Computed values

r2SCAN predicts that orthorhombic magnesium palladium telluride (MgPd<sub>4</sub>Te) in Amm2 has a real permittivity ε′ at 633 nm of -3.8 and an imaginary relative permittivity (2nk) at 633 nm of 21.
r2SCAN+rVV10 gives AuGaSn in P4/nmm a calculated energy gap of 0.00 eV.
r2SCAN predicts that Y6CrSi2S14 in P1 has a one-dimensional rms displacement of Y atoms at 0 K of 0.041 Å, a one-dimensional rms displacement of Cr atoms at 0 K of 0.048 Å, a one-dimensional rms displacement of Si atoms at 0 K of 0.047 Å and a one-dimensional rms displacement of S atoms at 0 K of 0.051 Å.
r2SCAN gives ErCu2In in Fm-3m, cubic a real permittivity ε′ at 633 nm of 0.98 and an imaginary relative permittivity (2nk) at 633 nm of 16.
r2SCAN predicts that a randomly substituted solid solution of (Lu<sub>0.25</sub>Sc<sub>0.75</sub>)<sub>2</sub>Si<sub>2</sub>O<sub>7</sub> in C2/m has a mixing enthalpy ΔH<sub>mix</sub> of 3.0 meV per atom, a regular solution parameter Ω of 0.087 eV per shared site, a crystal density of 4.15 g/cm^3 and a deviation from Vegard's law, (V − V<sub>Vegard</sub>)/V<sub>Vegard</sub> of -0.1 %.
HSE06 predicts that monoclinic Hg<sub>3</sub>SbBr<sub>2</sub>Cl in Pm has a calculated minimum direct band gap of 1.16 eV.
HSE06 predicts that Cd on Ag's site in AgCd2AlO4 in I-42m has a (+/0) defect level above the top of the valence band of 1.34 eV and a (+/0) defect level below the bottom of the conduction band of 0.02 eV.
r2SCAN predicts that trigonal TlCrSe<sub>2</sub>O<sub>8</sub> in P-3 has a calculated minimum direct band gap of 2.82 eV and a calculated band gap with SOC of 2.80 eV.
Boltzmann equation in r2SCAN+rVV10 gives trigonal GeSiTe<sub>3</sub> in P-31m (remark: without scattering by electrons; metallic, and in good metals electrons carry most of the heat; the lattice part leaves out scattering by electrons, so may be too high) a κ<sub>L</sub> anisotropy (max/min) at 300 K from the r²SCAN phonon BTE of 2.86 and a minimum over directions of the lattice thermal conductivity κ<sub>l</sub> at 300 K from r2SCAN Boltzmann transport of 1.03 W m-1 K-1.
r2SCAN predicts that Ca2MgAu6 in P-3m1 has an unscreened free-electron (Drude) plasma energy of 5.03 eV, a smallest eigenvalue of the unscreened plasma frequency tensor of 3.71 eV, a localized surface plasmon resonance quality factor −ε<sub>1</sub>/ε<sub>2</sub> at 633 nm of 1.1, an α<sub>s</sub> (opaque sample) of 27 %, a visible light transmittance of a 10 nm film of 37 % and a hyperbolic bandwidth of 0.00 eV.
r2SCAN+rVV10 with HSE06 band edges predicts that interstitial Se in zinc-blende CdSe in F-43m has a N<sub>unpaired</sub> (q = +1) of 1 and a N<sub>unpaired</sub> (q = 0) of 0.00.
r2SCAN gives tetragonal Y<sub>2</sub>MgRh intermetallic in P4/mmm (remark: metallic, and in good metals electrons carry most of the heat) an electronic contribution to the thermal conductivity at 300 K (Wiedemann–Franz law) of 32 W m-1 K-1, a K/μ of 2.58, a longitudinal wave speed c<sub>L</sub> of 4.10 km s⁻¹, a S-wave velocity V<sub>S</sub> of 2.07 km s⁻¹, an average sound speed v<sub>avg</sub> of 2.33 km s⁻¹, a θ<sub>Debye</sub> of 240 K and a minimum lattice thermal conductivity of 0.55 W m-1 K-1.
r2SCAN gives the (0 0 1) facet of tetragonal Sc<sub>2</sub>MgPd<sub>4</sub>Al intermetallic in P4/mmm (half a layer of Pd termination above ScAl) a work function of 4.26 eV.
r2SCAN+D3(BJ) gives monoclinic Ti<sub>4</sub>Mo<sub>3</sub> intermetallic in Cm a density of states N(E) averaged over approximately E<sub>F</sub> ± 0.2 eV of 1.085 states/eV per atom.
r2SCAN predicts that Mg7In5 in C2/m has a net magnetization of 0.00 μ_B/atom.
r2SCAN+U gives BaNiO2 in Cmcm, orthorhombic a formation enthalpy of -2.01 eV atom⁻¹.
revTPSS gives Ca4Al6WO16 in I-43m a formation enthalpy of -2.93 eV atom⁻¹.
r2SCAN gives tetragonal Ir<sub>5</sub>Sc<sub>2</sub>GeB<sub>2</sub> in P4/mbm a Sc 3d PDOS per atom integrated over occupied states of 1.8, a band center ε_3d − E<sub>F</sub> of occupied Sc states of -3.36 eV, an Ir 5d PDOS per atom integrated over occupied states of 7.9, a band center ε_5d − E<sub>F</sub> of occupied Ir states of -3.82 eV, a Ge 4s PDOS per atom integrated over occupied states of 1.4 and a band center ε_4s − E<sub>F</sub> of occupied Ge states of -10.38 eV.
HSE06+D3 gives Na2NiS2 in Cmc21 a calculated minimum direct band gap of 2.94 eV, a crystal density of 3.21 g/cm^3 and an energy relative to competing phases of 29 meV per atom.
TM gives ScPt2Cd in Fm-3m a formation enthalpy of -0.77 eV atom⁻¹.
r2SCAN gives orthorhombic WMoCo intermetallic in Fddd a resistivity–mean free path product along the worst axis of 20.8 ×10⁻¹⁶ Ω m².
r2SCAN with spin–orbit coupling gives p-type carriers in orthorhombic yttrium aluminum nitride (YAl<sub>2</sub>N<sub>3</sub>) in Cmc2<sub>1</sub> a peak relaxation-time-normalized power factor at 300 K with S at least 100 μV K⁻¹ in absolute value of 7.6 ×10¹⁰ W/(m K² s).
HSE06 predicts that triclinic C<sub>16</sub>H<sub>20</sub>Mo<sub>6</sub>N<sub>6</sub>O<sub>22</sub>Zn in P-1 has a calculated energy gap of 3.60 eV.
r2SCAN predicts that monoclinic Hf<sub>2</sub>Pd<sub>4</sub>Cu<sub>3</sub> intermetallic in C2/m has a CIE L* of 76, a color coordinate a* of 3, a b* (CIELAB color) of -1 and a CIELAB chroma of 3.